DFT (PBEsol) gives Ca3Sn2PbSe6 in C2/m, monoclinic (remark: without LO-TO splitting) a highest zone-center phonon of 177 cm-1.